Computed values

Calculations on trigonal ScInGeS [P3m1] with vdW-DF-cx yield a volume of the unit cell (4 atoms) of 99.28 Å³.